Within PBEsol, LuYSeS (space group R3m) is found to have a net moment per formula unit of 0.00 μB.
Ba3Ti14N21 (space group R3) was studied in r²SCAN, where its net moment per formula unit equals 0.00 μB.
YNi2C2 (space group Pm) was studied in r²SCAN (remark: the magnetic order is undecided), where its net moment per formula unit equals 0.33 μB.
Within r²SCAN, BaNi5Ga3 (space group Cmcm) is found to have a net moment per formula unit of 0.00 μB.
trirutile Cr2WO6 (space group P42/mnm) was studied in r²SCAN (remark: other calculations of this phase find no net moment), where its net moment per formula unit equals 5.99 μB.
Within r²SCAN, YbRhH3 (space group Pm-3m) is found to have a net moment per formula unit of 0.00 μB.
Within r2SCAN+U, GdFeF6 (space group R-3) (remark: the magnetic order is undecided) is found to have a net moment per formula unit of 2.0 μB.
Within r2SCAN+U, Ba16Y7CuMo8O48 (space group I4mm) (remark: the magnetic order is undecided) is found to have a net moment per formula unit of 0.00 μB.
Within PBE, Re2S3Te (space group P3m1) is found to have a net moment per formula unit of 0.41 μB.
Within HSE06, Ca2MnO3 (space group P-3m1) (remark: other calculations of this phase find no net moment) is found to have a net moment per formula unit of 5.00 μB.
Within LDA, Nb2MnSi6 (space group C222) (remark: another spin order may be lower) is found to have a net moment per formula unit of 0.71 μB.
Na2TiCrS4 (space group P2/m) was studied in r²SCAN (remark: another spin order may be lower), where its net moment per formula unit equals 4.0 μB.
TiRuO4 (space group P2_1/c) was studied in PBEsol (remark: other calculations of this phase find no net moment), where its net moment per formula unit equals 0.55 μB.
Within r²SCAN, Ni3O (space group P6322) (remark: another spin order may be lower) is found to have a net moment per formula unit of 2.90 μB.
Within r2SCAN+U, ZnV2WO6 (space group R3) is found to have a net moment per formula unit of 0.00 μB.
Nb2WCr (space group P4/mmm) was studied in r²SCAN, where its net moment per formula unit equals 0.00 μB.
Y3Rh7P4 (space group C2/m) was studied in r²SCAN, where its net moment per formula unit equals 0.00 μB.
CoPdNi3 (space group R3m) was studied in r²SCAN (remark: another spin order may be lower), where its net moment per formula unit equals 4.35 μB.
Cd3Zn12RuSe16 (space group I-42m) was studied in r2SCANh, where its net moment per formula unit equals 2.00 μB.
Within r²SCAN, Th2Tc3Al (space group P6_3/mmc) is found to have a net moment per formula unit of 0.00 μB.
BaVO3 (space group Pm-3m) was studied in PBEsol (remark: doubtful), where its net moment per formula unit equals 0.33 μB.
Ba3Zn2NiO6 (space group C2) was studied in LDA+U (remark: another spin order may be lower), where its net moment per formula unit equals 2.00 μB.
Within HSE06, ZrV3O9 (space group Cc) (remark: the magnetic order is undecided) is found to have a net moment per formula unit of 1.00 μB.
Within r2SCAN+rVV10, Cu2HgAlS4 (space group I-42m) is found to have a net moment per formula unit of 0.00 μB.
Within PBEsol+SOC, LuScTi4Co6 (space group I4/mmm) (remark: another spin order may be lower) is found to have a net moment per formula unit of 3.52 μB.
Sc2Os (space group I4/mmm) was studied in PBE, where its net moment per formula unit equals 0.00 μB.
HfCrC2 (space group P4/mmm) was studied in r²SCAN (remark: not the ground state), where its net moment per formula unit equals 1.98 μB.
Within r2SCAN+rVV10, Ag3AuTe2 (space group Pc) is found to have a net moment per formula unit of 0.00 μB.
Rb2Zn5Sb4 (space group Cmcm) was studied in r²SCAN, where its net moment per formula unit equals 0.00 μB.
Within HSE06, Zn12ScZrTi4O7N11 (space group Pc) is found to have a net moment per formula unit of 0.00 μB.
Within r2SCAN+rVV10, sodium pentafluorotellurate(IV) (NaTeF5) (space group Pbcm) is found to have a net moment per formula unit of 0.00 μB.
rhombohedral Al4C3 (space group R-3m) was studied in r2SCAN+rVV10, where its net moment per formula unit equals 0.00 μB.